Calculated properties

With r2SCAN meta-GGA, we obtain for Mg2Ag [I4/mmm] a formation enthalpy of -0.15 eV/atom.
With LAK, we obtain for Ca6S5Se [C2/m] a direction-averaged hole mass mh (harmonic mean) of 0.548 m0.
Calculations on Li2ThAs2 [P-3m1] with r2SCAN+rVV10 yield a crystal density of 5.94 g/cc, an energy above the convex hull of competing phases of -25 meV atom⁻¹ and a cohesive energy (E_coh) of 4.33 eV/atom.
Calculations on the (10-110) surface of Bi2SnTe4 [R-3m] (ending in Te over Bi, from the bulk band edges) with HSE06 hybrid DFT yield a valence band maximum below the vacuum level of 4.82 eV.
Calculations on Cr2PdS6 [P-31m] (under 2 GPa pressure) with GGA-PBEsol yield a mean atomic volume of 15.8 Å³ per atom.
Calculations on Pd2B [Pnnm] ((001) in-plane biaxial strain of +2.25%) with SevenNet-l3i5 (machine-learned potential) yield an E(ε) − E(0) of 6.710 meV atom⁻¹ and an average in-plane stress (tensile positive) of 3.617 GPa.
Calculations on La4Ag3Au [Pm] with r2SCAN meta-GGA yield an average Bader charge of La of 1.31 e, an average Bader charge of Ag of -1.21 e and an average Bader charge of Au of -1.63 e.
With r2SCAN meta-GGA, we obtain for CuVO3 [Im-3] a net spin moment of 0.00 Bohr magnetons per atom.